DFT (PBE) gives orthorhombic Hf1 S4 Sn1 in Cmmm a volume of the conventional unit cell (Z = 2) of 280.6 Å³ and a volume per atom of 23.38 Å³.

DFT (r2SCAN) predicts that tetragonal Ga3 Ge1 Sr1 in I4mm has a volume of the conventional unit cell (Z = 2) of 215.1 Å³.

DFT (r2SCAN) predicts that In5AlN6 in P3m1 has a volume of the conventional unit cell of 176.6 Å³ and a number of formula units Z of 1.

MACE-MPA-0 (machine-learned potential) gives orthorhombic Hf1 Se8 Zr3 in Cmmm a volume of the conventional unit cell of 558.7 Å³ and a number of formula units Z of 2.

DFT (r2SCAN) gives trigonal Br6 Cd1 In1 Rb1 in P312 a volume of the conventional unit cell (9 atoms) of 332.5 Å³.

DFT (PBEsol) predicts that tetragonal Mo1 N2 Ti1 in P4/mmm has a volume of the conventional unit cell (4 atoms) of 38.38 Å³.

DFT (r2SCAN) predicts that orthorhombic In1 Zn1 in Pmmn (remark: doubtful: it relaxed to a cell whose proportions differ from the given one's by over 8%) has a volume of the conventional unit cell (Z = 2) of 84.32 Å³.

DFT (r2SCAN) gives orthorhombic Au3 Ba1 In3 in Pmmn a volume of the conventional unit cell (14 atoms) of 339.8 Å³.